Calculated properties

- rhombohedral chromium(III) sulfide, at a temperature of 600 K: r2SCAN median free path of the heat carriers 36 nm, median velocity of the phonons responsible for heat conduction 3.3 km/s, median relaxation time of heat-carrying phonons 11 ps
- BiPdSbO$_6$ in P$\bar{3}$1c: r2SCAN + SOC (remark: The undoped crystal's own electrons and holes change the coefficient by 10 μV/K or more up to 10¹⁸ per cm³ at 900 K, and the second set's often at heavier doping and lower temperature too. Those values hang on the gap, and on giving electrons and holes the same relaxation time. r2SCAN usually makes a gap too narrow. HSE06 gives these bands a gap of 2.10 eV) 900 K conductivity-to-relaxation-time ratio (undoped) 0.0042 ×10¹⁸ per Ω m s
- Mn$_3$N in P6$_3$22, (11$\bar{2}$1) surface plane: r2SCAN E$_{vac}$ − E$_F$ 4.07 eV
- Pd$_2$MnAl in P4/mmm: r2SCAN avg. Bader charge (Pd) -1.26 e, avg. Bader charge (Mn) 0.85 e, avg. Bader charge (Al) 1.67 e